Computed values

HSE06 gives MgHfO3 (R3c) a unit-cell volume (hexagonal axes, 30 atoms) of 341.1 Å³ and a volume per atom of 11.37 Å³.
PBEsol gives AsSbSrZn2 (P3m1, no. 156) a unit-cell volume of 120.8 Å³ and a number of atoms in the cell of 5.
r²SCAN+rVV10 predicts that calcium lead sulfide (Ca3Pb4S7) (R3, no. 146) has a unit-cell volume (hexagonal axes, 42 atoms) of 1046 Å³.
optB86b-vdW gives sodium platinum germanide (Na2Pt2Ge) (P-3m1, no. 164) a unit-cell volume of 99.45 Å³, a number of formula units Z of 1 and a volume per atom of 19.89 Å³.
PBEsol gives cerium nickel silicide (CeNi2Si2) (I4/mmm, no. 139) a unit-cell volume (Z = 2) of 150.1 Å³ and a volume per atom of 15.01 Å³.
MACE-MPA-0 (machine-learned potential) predicts that Co5Ge2Ru2Si2 (P3m1, no. 156) has a unit-cell volume of 141.2 Å³ and a number of atoms in the cell of 11.
PBEsol predicts that 4H-Ag (P63/mmc) has a unit-cell volume (4 atoms) of 66.66 Å³.
r²SCAN gives rubidium gold silicide (Rb3AuSi4) (Pmmn, no. 59) a unit-cell volume of 511.8 Å³ and a number of formula units Z of 2.
r²SCAN gives the Gd-Mg-Au-In compound Gd3Mg2Au3In (Amm2, no. 38) a unit-cell volume (Z = 2) of 416.2 Å³.
SevenNet-l3i5 (machine-learned potential) predicts that indium aluminum phosphide (InAl6P7) (R3m, no. 160) has a unit-cell volume (hexagonal axes, Z = 3) of 902.7 Å³.
r²SCAN+rVV10 predicts that tungsten molybdenum sulfide (WMoS4) (P-6m2, no. 187) has a unit-cell volume of 108.6 Å³, a number of atoms in the cell of 6 and a volume per atom of 18.10 Å³.
HSE06 gives scandium aluminum fluoride (Sc2AlF9) (P-3m1, no. 164) a unit-cell volume of 177.4 Å³ and a number of formula units Z of 1.
PBEsol gives perovskite RbMnF3 (Pm-3m) a unit-cell volume of 74.52 Å³, a number of atoms in the cell of 5 and a volume per atom of 14.90 Å³.
r²SCAN gives the Hf-Pt compound Hf2Pt (I4/mmm, no. 139) a unit-cell volume of 115.4 Å³ and a number of atoms in the cell of 6.
r²SCAN predicts that BaCaCdGa2GeO8 (Pc) has a unit-cell volume of 408.0 Å³ and a number of formula units Z of 2.
r²SCAN gives BiCa2Mg2P2SbSr2 (Cm, no. 8) a unit-cell volume of 580.4 Å³, a number of atoms in the cell of 20 and a volume per atom of 29.02 Å³.
r²SCAN+U predicts that rubidium potassium cerium bromide (RbK2CeBr6) (P2_1/c, no. 14) has a unit-cell volume of 781.2 Å³, a number of atoms in the cell of 20 and a volume per atom of 39.06 Å³.
PBE gives SiSnTi2 (Pmn2_1, no. 31) a unit-cell volume of 142.4 Å³ and a number of formula units Z of 2.
r²SCAN predicts that strontium yttrium sulfide (SrY2S4) (P2/m, no. 10) has a unit-cell volume (Z = 1) of 190.2 Å³.
PET-OMat-S (machine-learned potential) gives the Pt-Zn-Ga compound Pt2ZnGa2 (P-3m1, no. 164) a unit-cell volume of 83.76 Å³, a number of formula units Z of 1 and a volume per atom of 16.75 Å³.
HSE06+D3 predicts that Ag2GeTe3 (Cmc21) has a unit-cell volume (Z = 4) of 713.5 Å³.
r²SCAN gives pyrochlore Lu2Mn2O7 a unit-cell volume of 939.8 Å³ and a number of formula units Z of 8.
r²SCAN gives the La-Co-Al compound La23CoAl72 (P-6m2, no. 187) a unit-cell volume (96 atoms) of 2123 Å³.
PBEsol+U predicts that Ca2TiSnO6 (R3) has a unit-cell volume (hexagonal axes, Z = 3) of 386.3 Å³.